- Lu9Al3O2 (P-3m1): PET-OMat-S (machine-learned potential) unit cell volume (Z = 1) 297.5 Å³
- Rb2LiAsF6 (Fm-3m): PET-OMat-S+D3(BJ) (machine-learned potential) cell volume (Z = 4) 595.9 Å³
- O3-NaCoO2 (R-3m): PBEsol conventional cell volume (hexagonal axes) 111.8 Å³, number of atoms in the cell 12
- YF3 (Pnma): PBE volume of the conventional unit cell (Z = 4) 205.6 Å³
- K3LiNb4O12 (R3m): LDA volume of the unit cell (hexagonal axes) 741.4 Å³, number of atoms in the cell 60
- Ag2NiPdO4 (P2/m): r²SCAN+U conventional cell volume (8 atoms) 99.68 Å³
- GaSe (Amm2): rev-vdW-DF2 unit cell volume 398.5 Å³, number of atoms in the cell 16, volume per atom 24.91 Å³
- Tl7CuF9 (C2/m): r2SCAN unit cell volume 690.2 Å³, number of atoms in the cell 34
- Ta3Mo3C5N (P2): PET-OMAD-S (machine-learned potential) volume of the unit cell 127.4 Å³, number of atoms in the cell 12
- Sn2V2CGe3 (Pmm2): PET-OMat-S (machine-learned potential) volume of the unit cell (8 atoms) 174.1 Å³
- cubic perovskite CsSnBr3: PBEsol unit-cell volume (5 atoms) 193.4 Å³
- Ti4IrRh (P4/mmm): LDA unit-cell volume 86.81 Å³, number of formula units Z 1, volume per atom 14.47 Å³
- PtIrSi2 (Pm): PET-OMat-S (machine-learned potential) cell volume V 238.6 Å³, number of formula units Z 4, volume per atom 14.91 Å³
- B20 MnGe: r2SCAN (remark: doubtful) cell volume 110.6 Å³, number of formula units Z 4
- MgIn6Sn2 (P-3m1): r2SCAN unit cell volume (Z = 1) 238.0 Å³
- pyrochlore Nd2Zr2O7: SCAN conventional cell volume 1221 Å³, number of atoms in the cell 88